Computed values

Task: estimate the optB86b-vdW result for trigonal ZrTeSe (P3m1).
Answer: conventional cell volume (3 atoms) 82.77 Å³ and volume per atom 27.59 Å³

Q: What does SevenNet-0 (machine-learned potential) give for VCo4Ni (C2/m)?
A: The volume of the conventional unit cell is 129.5 Å³ and the number of atoms in the cell is 12.

Task: estimate the r²SCAN+rVV10 result for tetragonal CuBe2GaTe4 (I-4).
Answer: conventional cell volume 392.2 Å³ and number of atoms in the cell 16

Task: estimate the Stillinger-Weber (force field) result for CdHg6SeTe6 (Imm2).
Answer: unit cell volume 919.3 Å³ and number of formula units Z 2

Task: estimate the DFT-r2SCAN result for rhombohedral CsMnH3 (R-3m).
Answer: conventional cell volume (hexagonal axes, Z = 9) 705.6 Å³

Q: What does r²SCAN+U give for rhombohedral NaMn2AsO6 (R3)?
A: The unit cell volume (hexagonal axes) is 317.4 Å³ and the number of formula units Z is 3.

Task: estimate the PET-OMat-S (machine-learned potential) result for CrCu5 (Cmmm).
Answer: volume of the conventional unit cell 147.5 Å³ and number of formula units Z 2

Task: estimate the PET-OMat-S (machine-learned potential) result for orthorhombic CoRu5 (Amm2).
Answer: conventional cell volume (Z = 2) 159.3 Å³

Q: What does vdW-DF2 give for cubic HgInBr (F-43m)?
A: The unit cell volume (12 atoms) is 496.9 Å³ and the volume per atom is 41.41 Å³.

Task: estimate the r²SCAN+U+rVV10 result for orthorhombic CaCoCl4 (Cmcm).
Answer: unit cell volume 618.7 Å³ and number of atoms in the cell 24

Q: What does DFT-r2SCAN give for monoclinic InAsTe3 (P21/c)?
A: The volume of the unit cell is 736.8 Å³ and the number of atoms in the cell is 20.

Task: estimate the DFT-PBEsol result for monoclinic Hg6MgZnS6Se2 (Cm).
Answer: unit cell volume (32 atoms) 803.8 Å³

Q: What does DFT-r2SCAN give for orthorhombic Sr2Ni3 (Cmce)?
A: The unit cell volume (Z = 4) is 400.6 Å³.

Q: What does DFT-HSE06 give for monoclinic Na2NiGa6Al20O41 (C2/m)?
A: The volume of the unit cell (140 atoms) is 1375 Å³.

Task: estimate the DFT-HSE06 result for RbCl2 (I4/mmm).
Answer: unit cell volume 464.3 Å³ and number of formula units Z 4

Q: What does DFT-r2SCAN give for monoclinic Ag2ZnO2 (C2/c)?
A: The unit cell volume (Z = 4) is 332.0 Å³.